Computed values

r2SCAN+rVV10 gives silver hexafluorotantalate (AgTaF6) (Ia-3, no. 206) a net magnetic moment of 0.00 μB/formula unit.
LDA gives O4S (C2/c, no. 15) (remark: another spin order may be lower) a magnetic moment of 2.0 μB/formula unit.
r2SCAN gives H4Na2Zn (P21/m, no. 11) a magnetic moment of 0.00 μB per formula unit.
r2SCAN gives Pt2Se3 (C2/m, no. 12) a net magnetisation of 0.00 μB per formula unit.
r2SCAN+rVV10 predicts that PbBrCl (Pnma) has a net magnetisation of 0.00 μB per formula unit.
r2SCAN gives CuGaY2 (Amm2, no. 38) a magnetic moment per formula unit of 0.37 μB.
r2SCAN+U+rVV10 gives Ta2VO7 (P21/c) (remark: the magnetic order is undecided) a net moment of 1.0 μB/formula unit.
PBE predicts that GeIrLa (P-6m2, no. 187) has a net magnetisation of 0.00 μB per formula unit.
r2SCAN predicts that Mg3Ga8TeO18 (P3) has a net magnetic moment of 0.00 μB per formula unit.
r2SCAN predicts that rubidium hexafluorobismuthate (RbBiF6) (P42/m, no. 84) has a total magnetic moment of 0.00 μB/formula unit.
LDA gives Fe3Pd3Pt2 (P-4m2, no. 115) (remark: another spin order may be lower) a magnetic moment of 10.47 μB per formula unit.
r2SCAN+U gives Cu3Fe4ThO12 (Im-3) a net magnetic moment of 0.00 μB per formula unit.
r2SCAN gives Ba3Al2Si3 (P-62m) a total spin moment of 0.00 μB/formula unit.
HSE06 predicts that Ac2O7Sn2 (Fd-3m, no. 227) has a total spin moment of 0.00 μB/formula unit.
PBE gives Pt3Ti (Pmmn, no. 59) a magnetic moment per formula unit of 0.00 μB.
r2SCAN+rVV10 gives La4Sn3 (I-43d, no. 220) a net moment per formula unit of 0.00 μB.
AM05 predicts that CoFeNi2 (Pmma, no. 51) (remark: another spin order may be lower) has a net moment per formula unit of 5.43 μB.
r2SCAN predicts that SiTi3 (I-4, no. 82) has a magnetic moment of 0.00 μB per formula unit.
r2SCAN predicts that Hf8C2O (C2/m) has a magnetic moment of 0.00 μB/formula unit.
r2SCAN gives SrRu2Sb2 (I4/mmm) a magnetic moment per formula unit of 0.00 μB.
r2SCAN predicts that Ag3S4Sb (I-42m, no. 121) has a net moment of 0.00 μB/formula unit.
r2SCAN gives B4NbPbTa3 (Immm, no. 71) a net magnetisation of 0.00 μB per formula unit.
HSE06+D3 predicts that In2Se5 (C2/m, no. 12) has a net magnetic moment of 0.00 μB per formula unit.
r2SCAN predicts that Ge2OsSi21O48 (C2) has a magnetic moment per formula unit of 2.00 μB.